PET-OMAD-S (machine-learned potential) predicts that Cd2HgSe3 (I-4m2) has a Hill-averaged shear modulus G_H of 14.46 GPa, a modulus of elasticity (Hill average) of 39.62 GPa, an elastic stiffness c11 of 75.25 GPa, an elastic stiffness c12 of 32.25 GPa, an elastic stiffness c13 of 45.59 GPa and an elastic stiffness c33 of 60.84 GPa.